At the r2SCAN meta-GGA level, Fe2Pd (space group Fd-3m) shows a magnetic moment of 1.99 μ_B/atom.
At the HSEsol level, NaLi6Pb8Cl24 (space group P-1) shows a magnetic moment of 0.00 μ_B/atom.